Computed values

Co5Ni [P4/mmm] was studied in PBEsol+SOC, where its total magnetic moment equals 8.64 μB/formula unit.